Compound & Space group & Method & Result \\
\hline
MgNiO2 & P4/mmm & rigid-ion Morse (force field) & conventional cell volume 37.42 Å³; number of formula units Z 1 \\
Pb3 Sc5 & P6$_{3}$/mcm & SCAN & cell volume (16 atoms) 382.9 Å³ \\